First-principles data

r2SCAN+rVV10 run on PaLiNaTe3 (Cmcm) finished: V/N = 30.8 A^3/atom
HSE06 run on AlMnTeO6 (C2/c) finished: highest Mn on-site moment magnitude within atom-centered spheres = 3.44 μB
r2SCAN+rVV10 run on titanium nitride (001) in contact with beryllium oxide (10−10) (wurtzite structure) finished: metal–substrate distance = 2.15 angstrom
r2SCAN+rVV10 run on F-43m ZnS(110) on R-3m Sb2Te2Se(0001) finished: work of separation per unit area = 0.264 J/m², shortest nearest-neighbor distance across the interface = 3.49 angstrom, interface dipole barrier = 0.243 eV
r2SCAN run on HfMn2Si2 (I4/mmm) finished: d ln M/d ln V = 1.39, incompressibility K = 163 GPa
r2SCAN run on Nb3Mo2Au (P4/mmm) finished: unscreened plasma energy of the conduction electrons = 4.54 eV, lowest of the three principal unscreened plasma energies = 4.30 eV, lowest plasmon excitation energy = 11.94 eV, LSPR quality factor −ε′/ε″ (λ = 633 nm) = 0.18, solar absorptance at zero transmittance = 37 %, visible light transmittance of a 10 nm film = 14 %
r2SCAN run on Mn4BaO8 (I4/m), (110) face, terminated by a half-occupied layer of O, with a half-occupied layer of Ba, a half-occupied layer of O and Mn beneath finished: displacement of surface oxygen atoms away from the middle of the slab = -0.25 angstrom
r2SCAN run on CuPt14Ge (Cmmm) finished: unscreened plasma energy of the conduction electrons = 6.60 eV, lowest of the three principal unscreened plasma energies = 5.83 eV, lowest plasmon excitation energy = 21.58 eV, LSPR quality factor −ε′/ε″ (λ = 633 nm) = 1.0, solar absorptance at zero transmittance = 22 %, visible light transmittance of a 10 nm film = 21 %
r2SCAN run on SnEuI4 (P2/c) finished: V/N = 44.7 A^3/atom
r2SCAN run on amorphous 59.7HfO2–10.5Al2O3–21SiO2–8.8SrO (mol%) (remark: a learned potential made the glass) finished: ε_s = 13.480
r2SCAN with spin–orbit coupling run on BaSrGaGeN (P21/m) (remark: The undoped crystal's own electrons and holes change the coefficient by 10 μV/K or more up to 10¹⁹ per cm³ at 300 K, up to 10²⁰ at 600 K and up to 10²⁰ at 900 K, and the second set's often at heavier doping and lower temperature too. Those values hang on the gap, and on giving electrons and holes the same relaxation time. r2SCAN usually makes a gap too narrow. HSE06 gives these bands a gap of 0.37 eV) finished: undoped σ/τ along the least conducting axis at 300 K = 0.10 ×10¹⁸ per Ω m s, undoped σ/τ along the least conducting axis at 600 K = 0.74 ×10¹⁸ per Ω m s, undoped σ/τ along the least conducting axis at 900 K = 1.8 ×10¹⁸ per Ω m s
r2SCAN run on Sn3Sc7 (Immm) finished: number of interstitial electrons per formula unit = 0.10
r2SCAN run on InRu6Zr5 (Immm) finished: maximum ρλ over the transport axes = 29.2 ×10⁻¹⁶ Ω m²
r2SCAN+U run on BaFeF4 (Cmc21) finished: square root of the a-axis mean-square displacement of Ba at 298 K = 0.084 angstrom, b-axis RMS displacement of Ba at 298 K = 0.132 angstrom, rms displacement of Ba along c at 298 K = 0.120 angstrom, square root of the a-axis mean-square displacement of Fe at 298 K = 0.085 angstrom, b-axis RMS displacement of Fe at 298 K = 0.091 angstrom, rms displacement of Fe along c at 298 K = 0.099 angstrom
evGW0@r2SCAN run on AgCdPS4 (I-4) finished: theoretical minimum direct band gap = 3.896 eV
PBEsol run on In2B2AsBi3 (C2) finished: lowest q = 0 optical phonon frequency ν_opt (minus sign if imaginary) = 35.04 cm-1
HSE06 run on Cu6TaNbSe8 (F-43m) finished: theoretical bandgap energy = 2.30 eV
r2SCAN+rVV10 run on NpBa3S6 (R-3c), 237Np Mössbauer spectrum finished: Np isomer shift relative to NpAl2 = -36 mm/s
the study of adsorption in HSE06 (starting from r2SCAN+rVV10's structures) run on Nb3F7 (Cmce), (010) face, slab: large finished: energy of adsorption of CO from the Heyd–Scuseria–Ernzerhof (HSE06) functional = -0.51 eV
r2SCAN run on Ru2MgSi (Fm-3m) finished: DOS at the Fermi level = 0.80 per eV per atom
r2SCAN+rVV10 shifted to the HSE06 gap run on C14H10N2OS (Pc) finished: n_∞ = 2.04, ion-clamped dielectric constant = 4.14, real refractive index (589 nm) = 2.27, long-wavelength refractive-index anisotropy = 0.391, Δn at 589 nm = 0.568, optical absorption edge at 1 μm⁻¹ (direct transitions only) = 2.66 eV
r2SCAN run on Ni3CoFe (Cmcm) finished: V/N = 10.8 A^3/atom
r2SCAN run on RhCuCa3O6 (C2/c), evaluated at temperature T = 300 K finished: lattice thermal conductivity κ_L of an individual 100 nm crystallite along the a axis = 3.2 W/mK, lattice thermal conductivity κ_L of an individual 100 nm crystallite along the b axis = 2.1 W/mK, c-axis κ_ph within one 100 nm crystallite = 3.7 W/mK
HSE06 run on NiIrScMg (F-43m), (110) face, t_film = 6.6 Å finished: density of states within about 0.2 eV of the Fermi energy = 0.364 states/eV per atom